Computed values

ZnScGe (#194) by r2SCAN meta-GGA -> electronic DOS at the Fermi energy 0.17 per eV per atom
Ga6RuBa (#123) by WC -> electronic DOS in a window of about ±0.2 eV centered on the Fermi energy 0.450 states/eV per atom
Sc2Ir5InSi2 (P4/mbm) by r2SCAN meta-GGA -> L* value 77, a* 1, b* value 7, CIE 1976 a,b chroma 7
ZnPtNb (#194) by r2SCAN meta-GGA -> interband imaginary permittivity ε″ at 3 eV 15, interband imaginary permittivity ε″ at 5 eV 12
RbSrPuBr6 (P-31c) by r²SCAN+U -> net magnetization 0.6 μ_B/atom
CrSbS (#198) by r2SCAN meta-GGA -> theoretical energy band gap 0.9 eV
Fe2Se3 (C2/m), at 300 K by r2SCAN meta-GGA -> median phonon MFP for thermal transport 4.9 nm, median group velocity of heat-carrying phonons 1.8 km/s, median phonon lifetime (heat-carrying modes) 2.7 ps
olivine-type Mg2GeSe4, antisite magnesium on the germanium sublattice (MgGe) by r²SCAN with HSE06 band edges (remark: further charges may be stable) -> ε(2+/−) − E_v 0.68 eV, E_c − ε(2+/−) 1.75 eV, ε(−/2−) − E_v 0.98 eV, E_c − ε(−/2−) 1.45 eV